First-principles data

We ran PBEsol on the (110) surface of FeIr2Rh (Pmm2) (6.5 Å film) (remark: not the ground state) and found that its density of states within about 0.2 eV of the Fermi energy is 1.215 states/eV per atom, its spin polarisation near the Fermi level is 3.31 % and its largest local spin magnetic moment μ_spin is 2.711 μB.
We ran r2SCAN on ScNiRuP2 (I-4m2) and found that its electron occupation of the 3d subshell per scandium atom is 2.0, its Sc 3d-band center vs. EF (occupied states) is -2.78 eV, its electron occupation of the 3d subshell per nickel atom is 8.9, its Ni 3d-band center vs. EF (occupied states) is -2.81 eV, its electron occupation of the 4d subshell per ruthenium atom is 7.6 and its Ru 4d-band center vs. EF (occupied states) is -3.44 eV.
We ran r2SCAN on Ni5InGa2 (I4/mmm) and found that its EFG tensor eigenvalue Vzz for In is 1.38 ×10²¹ V/m², its asymmetry parameter η of the In EFG tensor is 0.00, its magnitude of e²qQ/h at the In site is 25.8 MHz, its max. NQR freq. (In) is 4.30 MHz, its EFG tensor eigenvalue Vzz for Ga is -2.35 ×10²¹ V/m² and its asymmetry parameter η of the Ga EFG tensor is 0.00.
When Fe on the Ga site (FeGa) in O-Ga glass (40 at.% Ga, balance O) (mean over sites) is calculated with HSE06 (remark: this method failed its lab check; a learned potential made the glass), the effective correlation energy U_eff at q = 0 is 2.36 eV.
We ran r²SCAN + SOC on holes in wurtzite ZnO (P63mc) (remark: The undoped crystal's own electrons and holes change the coefficient by 10 μV/K or more up to 10¹⁸ per cm³ at 900 K, and the second set's often at heavier doping and lower temperature too. Those values hang on the gap, and on giving electrons and holes the same relaxation time. r2SCAN usually makes a gap too narrow. HSE06 gives these bands a gap of 2.52 eV) and found that its maximum PF/τ at 300 K with a Seebeck coefficient of at least 100 μV/K in magnitude is 12 ×10¹⁰ W/(m K² s).
We ran r2SCAN on D019 Ti3In (P6_3/mmc, hexagonal) and found that its compression modulus is 116 GPa.
When Li2BaMg10 (Fmmm) is calculated with r²SCAN with the coupling to phonons, the γ (r2SCAN, with SOC correction if any) is 25.61 mJ/(mol K²).
We ran r2SCAN on Sr2NiPt3Ge4 (P-4m2, tetragonal) and found that its density is 9.59 g cm⁻³.
When Na3TaSe2S2 (Fmm2, orthorhombic) is calculated with r²SCAN+rVV10, the EFG tensor eigenvalue Vzz for S is -1.04 ×10²¹ V/m², the asymmetry parameter η of the S EFG tensor is 0.38, the magnitude of e²qQ/h at the S site is 1.74 MHz and the max. NQR freq. (S) is 0.892 MHz.
When the As-Be pair (AsSi–BeSi) in 4H-SiC is calculated with r2SCAN, the acceptor ionization energy (0/−) is 0.41 eV.
We ran r2SCAN on NaLiTcF6 (P-31c, trigonal) and found that its formation energy relative to the convex hull is 8 meV atom⁻¹, its crystal binding energy relative to isolated atoms is 4.39 eV atom⁻¹ and its density is 3.53 g cm⁻³.
We ran HSE06 + SOC on AgBSe2 (C2/c) and found that its Seebeck coefficient along the most conductive principal axis at 900 K without doping is 231 μV K⁻¹, its intrinsic Seebeck coefficient along the second most conductive axis at 900 K is 130 μV K⁻¹ and its intrinsic S at T = 900 K along the principal axis with the smallest σ is -288 μV K⁻¹.